DFT results

Compound; Space group; Theory; Conventional cell volume [Å³]; Number of formula units Z
I1 Mg1 S2 Sb1; C2/m; HSE06; 511.0; 4